At the DFT-r2SCAN level, lithium zinc thiophosphate (LiZnPS4) (space group I4̄) shows a vibrational entropy S_vib at T = 50 K of 18.9 J/(mol K), a vibrational entropy S_vib at T = 100 K of 56.7 J/(mol K), a vibrational entropy S_vib at T = 200 K of 126.7 J/(mol K), a vibrational entropy S_vib at T = 298 K of 181.3 J/(mol K), a vibrational entropy S_vib at T = 600 K of 292.6 J/(mol K) and a vibrational entropy S_vib at T = 1000 K of 379.4 J/(mol K).